With r²SCAN, we obtain for Al5P3As2 (Cm, No. 8) a unit cell volume of 428.9 Å³ and a number of formula units Z of 2.